Computed values

We ran r²SCAN on Sr3Ta2O7 [I4/mmm] and found that its electrons per atom (filled shells, Ta 5d) is 2.8, its band centre from the Fermi level (filled shells, Ta 5d) is -5.94 eV, its electrons per atom (filled shells, O 2p) is 5.1 and its band centre from the Fermi level (filled shells, O 2p) is -6.54 eV. We ran r²SCAN on Ta2CAs [R3m] and found that its electrons per atom (filled shells, As 4p) is 3.6 and its band centre from the Fermi level (filled shells, As 4p) is -4.62 eV. When C14H17BrCl2N2S [P-1] is calculated with r2SCAN+rVV10, the electrons per atom (filled shells, S 3p) is 3.8, the band centre from the valence band top (filled shells, S 3p) is -3.82 eV, the electrons per atom (filled shells, Br 4p) is 5.7, the band centre from the valence band top (filled shells, Br 4p) is -0.73 eV, the electrons per atom (filled shells, Cl 3p) is 5.1 and the band centre from the valence band top (filled shells, Cl 3p) is -3.30 eV. When Ti2VMo [Fm-3m] is calculated with r²SCAN, the electrons per atom (filled shells, Ti 3d) is 2.9, the band centre from the Fermi level (filled shells, Ti 3d) is -1.46 eV, the electrons per atom (filled shells, V 3d) is 3.8, the band centre from the Fermi level (filled shells, V 3d) is -1.53 eV, the electrons per atom (filled shells, Mo 4d) is 5.6 and the band centre from the Fermi level (filled shells, Mo 4d) is -1.61 eV. We ran r2SCAN+rVV10 on Nd(HSeO3)(SeO3)·2H2O [P2_12_12_1] and found that its electrons per atom (filled shells, O 2p) is 4.9 and its band centre from the valence band top (filled shells, O 2p) is -2.48 eV. When KTl3Zn2F8 [P-3m1] is calculated with r²SCAN, the electrons per atom (filled shells, Zn 3d) is 9.9, the band centre from the valence band top (filled shells, Zn 3d) is -3.10 eV, the electrons per atom (filled shells, F 2p) is 5.7 and the band centre from the valence band top (filled shells, F 2p) is -2.18 eV. We ran r²SCAN on ScZrGaAl [P2/m] and found that its electrons per atom (filled shells, Sc 3d) is 1.9, its band centre from the Fermi level (filled shells, Sc 3d) is -1.69 eV, its electrons per atom (filled shells, Zr 4d) is 3.2, its band centre from the Fermi level (filled shells, Zr 4d) is -1.83 eV, its electrons per atom (filled shells, Ga 4s) is 1.1 and its band centre from the Fermi level (filled shells, Ga 4s) is -6.67 eV. We ran r²SCAN on Na2Li2OsO6 [P-31m] and found that its electrons per atom (filled shells, Os 5d) is 4.6, its band centre from the valence band top (filled shells, Os 5d) is -5.43 eV, its electrons per atom (filled shells, O 2p) is 4.9 and its band centre from the valence band top (filled shells, O 2p) is -1.93 eV. When BaGd2Si2S8 [Cc] is calculated with r²SCAN, the electrons per atom (filled shells, S 3p) is 4.8 and the band centre from the valence band top (filled shells, S 3p) is -2.05 eV. When Tl2B2Se7 [C2/c] is calculated with r2SCAN+rVV10, the electrons per atom (filled shells, Tl 6s) is 1.9, the band centre from the valence band top (filled shells, Tl 6s) is -4.61 eV, the electrons per atom (filled shells, Tl 6p) is 0.9, the electrons per atom (filled shells, B 2p) is 2.4, the electrons per atom (filled shells, Se 4p) is 4.1 and the band centre from the valence band top (filled shells, Se 4p) is -3.14 eV. When Hf4CNS2 [P-3m1] is calculated with r²SCAN, the electrons per atom (filled shells, Hf 5d) is 2.7, the band centre from the Fermi level (filled shells, Hf 5d) is -4.08 eV, the electrons per atom (filled shells, C 2p) is 3.3, the band centre from the Fermi level (filled shells, C 2p) is -4.26 eV, the electrons per atom (filled shells, N 2p) is 4.0 and the band centre from the Fermi level (filled shells, N 2p) is -6.34 eV. When C9H8N2O7S [P-1] is calculated with r2SCAN+rVV10, the electrons per atom (filled shells, C 2p) is 2.7, the band centre from the valence band top (filled shells, C 2p) is -5.31 eV, the electrons per atom (filled shells, H 1s) is 0.5, the band centre from the valence band top (filled shells, H 1s) is -6.70 eV, the electrons per atom (filled shells, O 2p) is 4.7 and the band centre from the valence band top (filled shells, O 2p) is -3.45 eV. When C13H14BN3O [P1] is calculated with r2SCAN+rVV10, the electrons per atom (filled shells, O 2p) is 4.6, the band centre from the valence band top (filled shells, O 2p) is -2.80 eV, the electrons per atom (filled shells, N 2p) is 3.5 and the band centre from the valence band top (filled shells, N 2p) is -2.93 eV. We ran r2SCAN+rVV10 on C15H10BrClO3S [P-1] and found that its electrons per atom (filled shells, C 2p) is 2.7, its band centre from the valence band top (filled shells, C 2p) is -4.90 eV, its electrons per atom (filled shells, H 1s) is 0.7, its band centre from the valence band top (filled shells, H 1s) is -5.70 eV, its electrons per atom (filled shells, O 2p) is 4.6 and its band centre from the valence band top (filled shells, O 2p) is -4.09 eV. We ran r²SCAN on La2Rh4PtB4 [Fmmm] and found that its electrons per atom (filled shells, Pt 5d) is 8.7, its band centre from the Fermi level (filled shells, Pt 5d) is -4.68 eV, its electrons per atom (filled shells, B 2p) is 2.4 and its band centre from the Fermi level (filled shells, B 2p) is -4.33 eV. We ran r²SCAN on Ti5Co4Rh [P4/mmm] and found that its electrons per atom (filled shells, Ti 3d) is 2.9, its band centre from the Fermi level (filled shells, Ti 3d) is -2.43 eV, its electrons per atom (filled shells, Co 3d) is 7.8, its band centre from the Fermi level (filled shells, Co 3d) is -2.71 eV, its electrons per atom (filled shells, Rh 4d) is 8.3 and its band centre from the Fermi level (filled shells, Rh 4d) is -3.66 eV. We ran r²SCAN on SrMg9Ag3 [C2/m] and found that its electrons per atom (filled shells, Ag 4d) is 9.9 and its band centre from the Fermi level (filled shells, Ag 4d) is -5.22 eV. When Sr2Y2Ge2O [I4/mmm] is calculated with r²SCAN, the electrons per atom (filled shells, Y 4d) is 1.8, the band centre from the Fermi level (filled shells, Y 4d) is -3.02 eV, the electrons per atom (filled shells, Ge 4s) is 1.5, the band centre from the Fermi level (filled shells, Ge 4s) is -7.84 eV, the electrons per atom (filled shells, Ge 4p) is 3.8 and the band centre from the Fermi level (filled shells, Ge 4p) is -1.54 eV. When Pm6ZnSi2S14 [P3] is calculated with r²SCAN, the electrons per atom (filled shells, Pm 5d) is 1.8, the electrons per atom (filled shells, Zn 3d) is 10, the band centre from the valence band top (filled shells, Zn 3d) is -6.03 eV, the electrons per atom (filled shells, Si 3p) is 2.2, the electrons per atom (filled shells, S 3p) is 4.7 and the band centre from the valence band top (filled shells, S 3p) is -2.10 eV. When ZnMnPa2O8 [C2] is calculated with r²SCAN, the electrons per atom (filled shells, Zn 3d) is 9.9, the band centre from the valence band top (filled shells, Zn 3d) is -4.32 eV, the electrons per atom (filled shells, Mn 3d) is 4.8, the band centre from the valence band top (filled shells, Mn 3d) is -3.07 eV, the electrons per atom (filled shells, Pa 6d) is 1.5 and the band centre from the valence band top (filled shells, Pa 6d) is -3.63 eV. When CsKB2Br8 [P-3] is calculated with r2SCAN+rVV10, the electrons per atom (filled shells, Cs 5p) is 6.0, the band centre from the valence band top (filled shells, Cs 5p) is -6.48 eV, the electrons per atom (filled shells, K 3p) is 6.0, the band centre from the valence band top (filled shells, K 3p) is -12.09 eV, the electrons per atom (filled shells, B 2p) is 2.2 and the electrons per atom (filled shells, Br 4p) is 5.3. We ran r²SCAN on Pt5InSb [P4/mmm] and found that its electrons per atom (filled shells, Sb 5s) is 1.5, its band centre from the Fermi level (filled shells, Sb 5s) is -10.86 eV, its electrons per atom (filled shells, Sb 5p) is 3.3 and its band centre from the Fermi level (filled shells, Sb 5p) is -4.86 eV. We ran r²SCAN on Ni6IrZn2 [C2/m] and found that its electrons per atom (filled shells, Ni 3d) is 8.9, its band centre from the Fermi level (filled shells, Ni 3d) is -1.78 eV, its electrons per atom (filled shells, Ir 5d) is 8.0, its band centre from the Fermi level (filled shells, Ir 5d) is -3.97 eV, its electrons per atom (filled shells, Zn 3d) is 10 and its band centre from the Fermi level (filled shells, Zn 3d) is -7.32 eV. When Pt2Cu3Au3 [Immm] is calculated with r²SCAN, the electrons per atom (filled shells, Pt 5d) is 9.1, the band centre from the Fermi level (filled shells, Pt 5d) is -2.89 eV, the electrons per atom (filled shells, Cu 3d) is 9.8, the band centre from the Fermi level (filled shells, Cu 3d) is -2.38 eV, the electrons per atom (filled shells, Au 5d) is 9.7 and the band centre from the Fermi level (filled shells, Au 5d) is -4.67 eV. When K4Y3BiSe8 [R-3m] is calculated with r2SCAN+rVV10, the electrons per atom (filled shells, Se 4p) is 4.9 and the band centre from the valence band top (filled shells, Se 4p) is -1.45 eV. We ran r²SCAN on LaCrO4(OH) [P21/c] and found that its electrons per atom (filled shells, La 5d) is 1.0, its band centre from the valence band top (filled shells, La 5d) is -2.64 eV, its electrons per atom (filled shells, La 4f) is 0.2, its band centre from the valence band top (filled shells, La 4f) is -1.74 eV, its electrons per atom (filled shells, Cr 3d) is 3.9 and its band centre from the valence band top (filled shells, Cr 3d) is -3.74 eV. When K3Ac3PaS8 [R-3m] is calculated with r2SCAN+rVV10, the electrons per atom (filled shells, Pa 5f) is 1.8, the band centre from the valence band top (filled shells, Pa 5f) is -1.24 eV, the electrons per atom (filled shells, S 3p) is 4.7 and the band centre from the valence band top (filled shells, S 3p) is -3.29 eV. We ran r²SCAN on Dy2CuGe6 [Amm2] and found that its electrons per atom (filled shells, Dy 5d) is 2.3, its band centre from the Fermi level (filled shells, Dy 5d) is -2.99 eV, its electrons per atom (filled shells, Cu 3d) is 9.7, its band centre from the Fermi level (filled shells, Cu 3d) is -4.45 eV, its electrons per atom (filled shells, Ge 4s) is 1.4 and its band centre from the Fermi level (filled shells, Ge 4s) is -8.86 eV. We ran r2SCAN+rVV10 on Sr2LaTe3 [P-3m1] and found that its electrons per atom (filled shells, La 5d) is 2.2, its electrons per atom (filled shells, La 4f) is 0.2, its band centre from the Fermi level (filled shells, La 4f) is -2.60 eV, its electrons per atom (filled shells, Te 5s) is 1.7, its band centre from the Fermi level (filled shells, Te 5s) is -12.02 eV and its electrons per atom (filled shells, Te 5p) is 5.0. When Ca2Pd4As3P [P-4m2] is calculated with r²SCAN, the electrons per atom (filled shells, Pd 4d) is 9.3, the band centre from the Fermi level (filled shells, Pd 4d) is -3.59 eV, the electrons per atom (filled shells, As 4s) is 1.7, the band centre from the Fermi level (filled shells, As 4s) is -11.45 eV, the electrons per atom (filled shells, As 4p) is 3.8 and the band centre from the Fermi level (filled shells, As 4p) is -3.73 eV. We ran r²SCAN on Sc5Pd2Bi [I4/mcm] and found that its electrons per atom (filled shells, Bi 6p) is 4.0 and its band centre from the Fermi level (filled shells, Bi 6p) is -3.35 eV. When K3Pb2NpTe6 [C2/m] is calculated with r2SCAN+rVV10, the electrons per atom (filled shells, Np 5f) is 4.0, the band centre from the Fermi level (filled shells, Np 5f) is -0.86 eV, the electrons per atom (filled shells, Te 5s) is 1.8, the band centre from the Fermi level (filled shells, Te 5s) is -10.03 eV, the electrons per atom (filled shells, Te 5p) is 4.6 and the band centre from the Fermi level (filled shells, Te 5p) is -1.40 eV.